We ran PBEsol on ZnIr<sub>4</sub>Co in P4/mmm and found that its unit-cell volume is 80.38 Å³ and its number of formula units Z is 1.
When Eu<sub>2</sub>O<sub>2</sub>Se in P-3m1 is calculated with MACE-MPA-0 (machine-learned potential), the unit-cell volume is 96.34 Å³, the number of formula units Z is 1 and the volume per atom is 19.27 Å³.
We ran r2SCAN on HfNi15Ge4 in P4/mmm and found that its unit-cell volume (20 atoms) is 226.8 Å³.
We ran PBEsol on rutile-type RuO<sub>2</sub> and found that its unit-cell volume is 61.67 Å³, its number of atoms in the cell is 6 and its volume per atom is 10.28 Å³.
We ran r2SCAN on Sr<sub>4</sub>Al<sub>2</sub>Ge<sub>2</sub>BiAs in Pm and found that its unit-cell volume (10 atoms) is 317.2 Å³ and its volume per atom is 31.72 Å³.
When MgCdSSe in Pmm2 is calculated with PBEsol, the unit-cell volume is 101.1 Å³ and the number of formula units Z is 1.
When HfGe<sub>2</sub> in Fddd is calculated with r2SCAN, the unit-cell volume is 422.3 Å³ and the number of atoms in the cell is 24.
We ran r²SCAN+rVV10 on Nb<sub>4</sub>N<sub>5</sub> in I4/m and found that its unit-cell volume is 201.4 Å³ and its number of atoms in the cell is 18.
We ran r²SCAN+rVV10 on PbCa<sub>3</sub>O<sub>5</sub> in P-43m and found that its unit-cell volume (Z = 1) is 145.4 Å³.
When AlGa<sub>2</sub>ScN<sub>4</sub> in Cmm2 is calculated with PBE, the unit-cell volume is 478.1 Å³ and the number of formula units Z is 6.
We ran MACE-MPA-0 (machine-learned potential) on Ni<sub>3</sub>PtCo<sub>2</sub>Fe<sub>2</sub> in P4mm and found that its unit-cell volume is 95.29 Å³ and its number of formula units Z is 1.
When In2Ga2As3Sb in Cmm2 is calculated with optB88-vdW, the unit-cell volume (16 atoms) is 458.0 Å³.
We ran vdW-DF2 on TaPt8 in I4/mmm and found that its unit-cell volume is 312.3 Å³ and its number of formula units Z is 2.
When Mo<sub>2</sub>TiMnMg<sub>2</sub>Sr<sub>2</sub>Ba<sub>4</sub>O<sub>18</sub> in Immm is calculated with r²SCAN+U, the unit-cell volume (Z = 2) is 762.6 Å³.
When OsFrF<sub>6</sub> in R-3 is calculated with PBEsol, the unit-cell volume (hexagonal axes, Z = 3) is 463.4 Å³ and the volume per atom is 19.31 Å³.
When Sn3SSe2 in P-3m1 is calculated with MACE-MPA-0 (machine-learned potential), the unit-cell volume (Z = 1) is 160.9 Å³ and the volume per atom is 26.82 Å³.